DFT (PBEsol) gives Ti$_{2}$AgC (space group P$\bar{3}$m1, No. 164) a net magnetic moment per f.u. of 0.00 Bohr magnetons. r²SCAN+U gives Ba$_{4}$La$_{2}$Fe$_{3}$CrO$_{12}$F$_{2}$ (space group Pmma, No. 51) a net magnetic moment of 0.00 μB per formula unit. HSE06 hybrid DFT predicts that BaLu$_{2}$ZnO$_{5}$ (space group Immm, No. 71) has a magnetic moment of 0.00 μB/formula unit. r2SCAN meta-GGA predicts that CoCrO4 (space group I-4) has a total magnetic moment per formula unit of 0.00 μB. r2SCAN meta-GGA gives BaMnIrO6 (space group P312) a magnetic moment of 0.00 μB per formula unit. r2SCAN meta-GGA gives Ca2NiSe (space group Cmcm) a magnetic moment per formula unit of 0.00 μB. r²SCAN+U gives LiNi$_{2}$O$_{4}$ (space group Imma, No. 74) a magnetic moment of 1.00 μB/formula unit. PBE+U predicts that CoPbGe$_{2}$O$_{7}$ (space group Cmcm, No. 63) has a net moment per formula unit of 0.00 μB.